{"compound": "ScAuGe", "space_group": "No. 186", "method": "PBEsol", "volume of the unit cell [Å³]": 109.5, "number of atoms in the cell": 6, "volume per atom [Å³]": 18.25}
{"compound": "Si2GeO6", "space_group": "No. 5", "method": "PBEsol", "unit cell volume [Å³]": 235.2, "number of formula units Z": 2, "volume per atom [Å³]": 13.07}
{"compound": "Sn5Se3Te2", "space_group": "No. 166", "method": "PBEsol", "volume of the unit cell (hexagonal axes) [Å³]": 844.0, "number of formula units Z": 3, "volume per atom [Å³]": 28.13}
{"compound": "Ca2MgCu2", "space_group": "Immm", "method": "HSE06", "unit-cell volume [Å³]": 239.1, "number of formula units Z": 2, "volume per atom [Å³]": 23.91}